Calculated properties

Compound, Symmetry, Method, Result
rhombohedral Li4CuAt5, No. 160, r2SCAN shifted to the HSE06 gap + spin-orbit coupling, "n(0) 2.03; electronic contribution to the dielectric constant 4.12; real refractive index (589 nm) 2.24; long-wavelength refractive-index anisotropy 0.045; Δn at 589 nm 0.213; E_onset (direct absorption, α = 1/μm) 2.08 eV"
K6CaI8, Fm-3m, r2SCAN shifted to the HSE06 gap + spin-orbit coupling, "n(0) 1.73; electronic contribution to the dielectric constant 2.99; real refractive index (589 nm) 1.77; Vd 25; E_onset (direct absorption, α = 1/μm) 4.83 eV; calculated absorption edge offset above Eg 0.02 eV"
monoclinic C5H13NO, No. 14, r2SCAN+rVV10 shifted to the HSE06 gap, n(0) 1.56; electronic contribution to the dielectric constant 2.45; real refractive index (589 nm) 1.58; long-wavelength refractive-index anisotropy 0.017; Δn at 589 nm 0.018; Vd 71
monoclinic Tl2InAlSe4, No. 5, r2SCAN+rVV10 shifted to the HSE06 gap, "n(0) 2.70; electronic contribution to the dielectric constant 7.29; real refractive index (589 nm) 3.02; long-wavelength refractive-index anisotropy 0.354; Δn at 589 nm 0.491; E_onset (direct absorption, α = 1/μm) 2.72 eV"
triclinic La2FeGeO6, No. 2, r2SCAN+U shifted to the HSE06 gap, n(0) 2.10; electronic contribution to the dielectric constant 4.42; real refractive index (589 nm) 2.15; long-wavelength refractive-index anisotropy 0.051; Δn at 589 nm 0.053; Vd 34
rhombohedral Sr3ScIrO6, No. 167, r2SCAN shifted to the HSE06 gap, n(0) 2.08; electronic contribution to the dielectric constant 4.34; real refractive index (589 nm) 2.14; long-wavelength refractive-index anisotropy 0.172; Δn at 589 nm 0.205; Vd 26
Rb2ZnCl4, Pnma, r2SCAN+rVV10 shifted to the HSE06 gap, n(0) 1.63; electronic contribution to the dielectric constant 2.67; real refractive index (589 nm) 1.65; long-wavelength refractive-index anisotropy 0.018; Δn at 589 nm 0.019; Vd 48
monoclinic K2PuCl4F2, No. 12, r2SCAN+rVV10 shifted to the HSE06 gap, n(0) 1.69; electronic contribution to the dielectric constant 2.86; real refractive index (589 nm) 1.72; long-wavelength refractive-index anisotropy 0.110; Δn at 589 nm 0.131; Vd 30